First-principles data

- copper scandium sulfide Cu$_3$ScS$_3$ (R$\bar{3}$, no. 148): r2SCAN with spin–orbit coupling (remark: The undoped crystal's own electrons and holes change the coefficient by 10 μV/K or more up to 10¹⁸ per cm³ at 900 K, and the second set's often at heavier doping and lower temperature too. Those values hang on the gap, and on giving electrons and holes the same relaxation time. r2SCAN usually makes a gap too narrow. HSE06 gives these bands a gap of 1.95 eV) Seebeck coefficient α at 600 K without doping 294 μV/K, Seebeck coefficient α at 900 K without doping 279 μV/K
- YbMgNiH4 (P213): r2SCAN with spin–orbit coupling (remark: The undoped crystal's own electrons and holes change the coefficient by 10 μV/K or more up to 10²⁰ per cm³ at 300 K, up to 10²¹ at 600 K and up to 10²¹ at 900 K, and the second set's often at heavier doping and lower temperature too. Those values, of which some even have their sign reversed, hang on the gap, and on giving electrons and holes the same relaxation time. r2SCAN usually makes a gap too narrow. HSE06 gives these bands a gap of 1.86 eV; The holes are so heavy that they may hop rather than move in bands, which the calculation assumes) Seebeck coefficient α at room temperature without doping -678 μV/K, Seebeck coefficient α at 600 K without doping -347 μV/K, Seebeck coefficient α at 900 K without doping -235 μV/K
- gold sulfide AuS (C2/m, no. 12): r2SCAN with spin–orbit coupling (remark: The undoped crystal's own electrons and holes change the coefficient by 10 μV/K or more up to 10¹⁸ per cm³ at 600 K and up to 10¹⁹ at 900 K, and the second set's often at heavier doping and lower temperature too. Those values, of which some even have their sign reversed, hang on the gap, and on giving electrons and holes the same relaxation time. r2SCAN usually makes a gap too narrow. HSE06 gives these bands a gap of 1.00 eV) Seebeck coefficient α at room temperature without doping -411 μV/K, Seebeck coefficient α at 600 K without doping -225 μV/K, Seebeck coefficient α at 900 K without doping -158 μV/K
- As4 Cd1 Ge1 In2 (I$\bar{4}$2m, no. 121): r2SCAN with spin–orbit coupling (remark: The undoped crystal's own electrons and holes change the coefficient by 10 μV/K or more up to 10¹⁸ per cm³ at 300 K, up to 10¹⁹ at 600 K and up to 10¹⁹ at 900 K, and the second set's often at heavier doping and lower temperature too. Those values, of which some even have their sign reversed, hang on the gap, and on giving electrons and holes the same relaxation time. r2SCAN usually makes a gap too narrow. HSE06 gives these bands a gap of 0.44 eV) intrinsic S$_{aa}$(300 K) -148 μV/K, intrinsic S$_{aa}$(600 K) -99 μV/K, intrinsic S$_{aa}$(900 K) -82 μV/K, intrinsic S$_{cc}$(300 K) -141 μV/K, intrinsic S$_{cc}$(600 K) -96 μV/K, intrinsic S$_{cc}$(900 K) -76 μV/K
- ordered AgGa$_{0.5}$Al$_{0.5}$O$_2$ (I$\bar{4}$, no. 82): r2SCAN with spin–orbit coupling (remark: The undoped crystal's own electrons and holes change the coefficient by 10 μV/K or more up to 10¹⁸ per cm³ at 600 K and up to 10¹⁹ at 900 K, and the second set's often at heavier doping and lower temperature too. Those values, of which some even have their sign reversed, hang on the gap, and on giving electrons and holes the same relaxation time. r2SCAN usually makes a gap too narrow. HSE06 gives these bands a gap of 1.95 eV) Seebeck coefficient α at 600 K without doping -546 μV/K, Seebeck coefficient α at 900 K without doping -374 μV/K
- Ag2SiP2 (I-42d): r2SCAN with spin–orbit coupling (remark: The undoped crystal's own electrons and holes change the coefficient by 10 μV/K or more up to 10¹⁸ per cm³ at 600 K and up to 10¹⁹ at 900 K, and the second set's often at heavier doping and lower temperature too. Those values, of which some even have their sign reversed, hang on the gap, and on giving electrons and holes the same relaxation time. r2SCAN usually makes a gap too narrow. HSE06 gives these bands a gap of 0.62 eV) intrinsic S$_{aa}$(300 K) -359 μV/K, intrinsic S$_{aa}$(600 K) -224 μV/K, intrinsic S$_{aa}$(900 K) -179 μV/K, intrinsic S$_{cc}$(300 K) 440 μV/K, intrinsic S$_{cc}$(600 K) 253 μV/K, intrinsic S$_{cc}$(900 K) 184 μV/K
- Mg1 Sb4 Te7 (P$\bar{3}$m1, no. 164): r2SCAN with spin–orbit coupling (remark: The undoped crystal's own electrons and holes change the coefficient by 10 μV/K or more up to 10¹⁸ per cm³ at 300 K, up to 10¹⁹ at 600 K and up to 10²⁰ at 900 K, and the second set's often at heavier doping and lower temperature too. Those values, of which some even have their sign reversed, hang on the gap, and on giving electrons and holes the same relaxation time. r2SCAN can close a real gap. HSE06 gives these bands a gap of 0.12 eV) intrinsic S$_{aa}$(300 K) -34 μV/K
- SnI2 (C2/m): r2SCAN with spin–orbit coupling Seebeck coefficient α at 900 K without doping -310 μV/K